{"compound": "tetragonal Sr2MgPd3As4", "space_group": "P-4m2", "method": "r2SCAN meta-GGA", "density of states at the Fermi energy [per eV per atom]": 0.29}
{"compound": "monoclinic AsOF", "space_group": "P2_1/c", "method": "r2SCAN+rVV10 shifted to the HSE06 gap", "long-wavelength index of refraction": 1.75, "optical permittivity ε_opt": 3.08, "589 nm refractive index": 1.79, "Δn(λ → ∞)": 0.146, "birefringence at a wavelength of 589 nm": 0.159, "Vd": 35}